Computed values

## La6GeBi2Te3 (space group C2/m)
r2SCAN+rVV10 results
single-crystal elastic constant C11: 129 GPa
single-crystal elastic constant C12: 17.5 GPa
single-crystal elastic constant C13: 22.2 GPa
single-crystal elastic constant C22: 99.0 GPa
single-crystal elastic constant C23: 56.5 GPa
single-crystal elastic constant C33: 91.9 GPa

## Ag₆BiF₁₂ (space group P1̄, #2)
r2SCAN results
single-crystal elastic constant C24: -3.0 GPa
single-crystal elastic constant C25: -0.5 GPa
single-crystal elastic constant C26: 3.0 GPa
single-crystal elastic constant C34: -3.2 GPa
single-crystal elastic constant C35: 0.4 GPa
single-crystal elastic constant C36: 1.9 GPa

## Cu₂O(SeO₃)₂ (space group Pba2, #32)
r2SCAN+rVV10 results
single-crystal elastic constant C44: 22.1 GPa
single-crystal elastic constant C55: 9.7 GPa
single-crystal elastic constant C66: 68.4 GPa

## BaLaMg₂Ru (space group P4/mmm, #123)
r2SCAN results
single-crystal elastic constant C11: 72.8 GPa
single-crystal elastic constant C12: 6.3 GPa
single-crystal elastic constant C13: 21.5 GPa
single-crystal elastic constant C33: 130 GPa
single-crystal elastic constant C44: 19.8 GPa
single-crystal elastic constant C66: 9.3 GPa

## skutterudite IrAs₃
r2SCAN results
single-crystal elastic constant C11: 285 GPa
single-crystal elastic constant C12: 72.8 GPa
single-crystal elastic constant C44: 91.9 GPa

## Ta₅Mo₄Pt (space group P4/mmm, #123)
r2SCAN results
single-crystal elastic constant C11: 392 GPa
single-crystal elastic constant C12: 183 GPa
single-crystal elastic constant C13: 157 GPa
single-crystal elastic constant C33: 415 GPa
single-crystal elastic constant C44: 62.7 GPa
single-crystal elastic constant C66: 64.7 GPa

## MnCu₂Zn₆ (space group C2/m, #12)
r2SCAN results
single-crystal elastic constant C44: 49.6 GPa
single-crystal elastic constant C55: 58.4 GPa
single-crystal elastic constant C66: 60.3 GPa
single-crystal elastic constant C15: -3.2 GPa
single-crystal elastic constant C25: 5.3 GPa
single-crystal elastic constant C35: -2.0 GPa

## La2Ru2Ir3B4 (space group Fmmm)
r2SCAN results
single-crystal elastic constant C44: 84.0 GPa
single-crystal elastic constant C55: 108 GPa
single-crystal elastic constant C66: 101 GPa

## Tm₂Fe₂Si₂C (space group C2/m, #12)
r2SCAN results
single-crystal elastic constant C11: 187 GPa
single-crystal elastic constant C12: 94.9 GPa
single-crystal elastic constant C13: 54.8 GPa
single-crystal elastic constant C22: 247 GPa
single-crystal elastic constant C23: 46.9 GPa
single-crystal elastic constant C33: 205 GPa

## Ni₇Ge₈ (space group P2/m, #10)
r2SCAN results
single-crystal elastic constant C46: 0.7 GPa

## Ti₄C₃ (space group C2/m, #12)
r2SCAN results
single-crystal elastic constant C44: 141 GPa
single-crystal elastic constant C55: 135 GPa
single-crystal elastic constant C66: 124 GPa
single-crystal elastic constant C15: -4.1 GPa
single-crystal elastic constant C25: 1.6 GPa
single-crystal elastic constant C35: -11.7 GPa

## C₂H₁₀N₂O₈P₂Zn₂ (space group C2/c, #15)
r2SCAN+rVV10 results
single-crystal elastic constant C11: 88.1 GPa
single-crystal elastic constant C12: 27.8 GPa
single-crystal elastic constant C13: 31.8 GPa
single-crystal elastic constant C22: 43.0 GPa
single-crystal elastic constant C23: 23.2 GPa
single-crystal elastic constant C33: 60.7 GPa

## Zn₂SnGeP₄ (space group I4̄, #82)
r2SCAN results
single-crystal elastic constant C11: 122 GPa
single-crystal elastic constant C12: 55.4 GPa
single-crystal elastic constant C13: 57.2 GPa
single-crystal elastic constant C33: 124 GPa
single-crystal elastic constant C44: 63.0 GPa
single-crystal elastic constant C66: 62.0 GPa

## Fe₂CoSnC (space group Cmmm, #65)
r2SCAN results
single-crystal elastic constant C44: 85.4 GPa
single-crystal elastic constant C55: 64.6 GPa
single-crystal elastic constant C66: 103 GPa

## YCuGa₃ (space group I4̄m2, #119)
r2SCAN results
single-crystal elastic constant C11: 165 GPa
single-crystal elastic constant C12: 50.5 GPa
single-crystal elastic constant C13: 63.0 GPa
single-crystal elastic constant C33: 178 GPa
single-crystal elastic constant C44: 52.0 GPa
single-crystal elastic constant C66: 50.9 GPa

## Zn₂NiTeO₆ (space group C2/c, #15)
r2SCAN+U results
remark: elastically unstable
single-crystal elastic constant C44: 70.5 GPa
single-crystal elastic constant C55: 48.2 GPa
single-crystal elastic constant C66: -22.1 GPa
single-crystal elastic constant C15: -13.7 GPa
single-crystal elastic constant C25: -3.8 GPa
single-crystal elastic constant C35: -41.9 GPa